- Sc₄MgRu (P4/mmm): r2SCAN meta-GGA energy above hull 47 meV/atom, cohesive energy 4.26 eV/atom, states at Fermi level 0.64 per eV per atom, unenhanced Sommerfeld coefficient 9.00 mJ/(mol K²), density 3.89 g/cm³
- Co8N (Fm-3m): r2SCAN meta-GGA energy above hull 86 meV/atom, cohesive energy 4.65 eV/atom, states at Fermi level 0.77 per eV per atom, unenhanced Sommerfeld coefficient 16.38 mJ/(mol K²), density 8.75 g/cm³
- Ba6RhAgAu2 (R3): r2SCAN meta-GGA energy above hull 39 meV/atom, cohesive energy 3.16 eV/atom, states at Fermi level 0.55 per eV per atom, unenhanced Sommerfeld coefficient 12.9 mJ/(mol K²), density 5.57 g/cm³, formation energy with spin-orbit coupling -0.416 eV/atom
- Zr3Bi (I-4): r2SCAN meta-GGA energy above hull 0.0 meV/atom, cohesive energy 5.16 eV/atom, states at Fermi level 0.59 per eV per atom, unenhanced Sommerfeld coefficient 5.52 mJ/(mol K²), density 8.30 g/cm³, formation energy with spin-orbit coupling -0.300 eV/atom
- Ti₃Mo₂ (R-3m): r2SCAN meta-GGA energy above hull 0.0 meV/atom, cohesive energy 5.16 eV/atom, states at Fermi level 1.16 per eV per atom, unenhanced Sommerfeld coefficient 13.65 mJ/(mol K²), density 6.87 g/cm³; vs expt.: Ti0.6Mo0.4 (alloy, Im-3m): Sommerfeld coefficient 6.1 mJ/(mol K²) (quenched, nominal composition, low-temperature specific heat)
- CaAuGa (Pnma): r2SCAN meta-GGA energy above hull 7 meV/atom, cohesive energy 3.55 eV/atom, states at Fermi level 0.41 per eV per atom, unenhanced Sommerfeld coefficient 2.88 mJ/(mol K²), density 8.01 g/cm³, formation energy with spin-orbit coupling -0.790 eV/atom
- MgZrIr₂ (Fm-3m): r2SCAN meta-GGA energy above hull 0.0 meV/atom, cohesive energy 6.25 eV/atom, states at Fermi level 0.08 per eV per atom, unenhanced Sommerfeld coefficient 0.76 mJ/(mol K²), density 12.76 g/cm³, formation energy with spin-orbit coupling -0.819 eV/atom
- SnGeAsP (P3m1): r2SCAN+rVV10 energy above hull 105 meV/atom, cohesive energy 3.49 eV/atom, states at Fermi level 0.03 per eV per atom, unenhanced Sommerfeld coefficient 0.28 mJ/(mol K²), density 5.19 g/cm³, formation energy with spin-orbit coupling 0.046 eV/atom